{"compound": "SrHgO2", "space_group": "P63/mmc", "method": "r2SCAN+rVV10", "magnetic moment [μB/formula unit]": 0.00}
{"compound": "CaZn2Ge2", "space_group": "I4/mmm", "method": "r2SCAN+rVV10", "magnetic moment [μB/formula unit]": 0.00}
{"compound": "cobalt aluminate spinel", "method": "r2SCAN+rVV10", "magnetic moment [μB/formula unit]": 0.00}
{"compound": "zirconium dibromide", "space_group": "P63/mmc", "method": "HSE06+D3", "magnetic moment [μB/formula unit]": 0.00}